DFT results

[DD-RSH-CAM] Lu4Zr3O12 [P1], interstitial Zr: transition level above valence band (+1/0) = 5.63 eV, transition level below conduction band (+1/0) = 1.60 eV, transition level above valence band (0/-1) = 5.80 eV, transition level below conduction band (0/-1) = 1.43 eV
[r2SCAN+rVV10 with HSE06 band edges] InGa2Sb3 [Cc], Sb on In's site (remark: further charges may be stable): transition level above valence band (+2/+1) = 0.24 eV, transition level below conduction band (+2/+1) = 0.41 eV
[HSE06] La2 O9 Se3 [Pnma, #62], H at an interstitial site (H_i): transition level above valence band (+1/-1) = 3.33 eV, transition level below conduction band (+1/-1) = 1.73 eV
[PBE0] polar orthorhombic HfO2 [Pca2_1, #29], Y–Y defect pair (Y_Hf–Y_Hf): transition level above valence band (0/-2) = 1.19 eV